Computed values

compound	space group	method	result
tetraphosphorus nonaoxide (P4O9)	R-3c	r2SCAN+rVV10	cell volume (hexagonal axes, Z = 12) 1908 Å³
KCrP2Se7	C2	r²SCAN	unit cell volume 618.6 Å³; number of atoms in the cell 22
Mn2BO4	Pnma	r2SCANh	unit cell volume 273.8 Å³; number of formula units Z 4
NaMn2AuAs2	I4mm	r2SCAN+rVV10	cell volume V 267.8 Å³; number of atoms in the cell 12; volume per atom 22.32 Å³
Sc2HfIn3	P4/mmm	MACE-MPA-0 (machine-learned potential)	unit cell volume (Z = 1) 133.3 Å³
ordered Sn0.75Ge0.25Se2	P2/m	r2SCAN+rVV10	conventional cell volume (12 atoms) 306.0 Å³
NaCaB5O6(OH)6·5H2O	P-1	AM05	unit cell volume (Z = 2) 672.8 Å³
ThMnCoAs2	I4/mmm	r²SCAN	cell volume V 356.0 Å³; number of atoms in the cell 20